First-principles data

* Mg27PtSe26 (magnesium platinum selenide) (F-43m): HSEsol calculated band gap with spin-orbit coupling 3.48 eV, density 3.45 g/cm³, energy above competing phases 78 meV/atom